First-principles data

LaZrO2 (P-4m2) | r2SCAN meta-GGA | unit cell volume (16 atoms) 290.4 Å³
Cu4TiTe4 (I-42m) | r2SCAN meta-GGA | conventional cell volume (Z = 2) 427.0 Å³
(C4H4N2)(Br2) (Immm) | r2SCAN+D4 | unit cell volume (Z = 2) 362.2 Å³
HgSO4 (F-43m) | PBEsol+U | cell volume V (Z = 4) 595.6 Å³ | volume per atom 24.82 Å³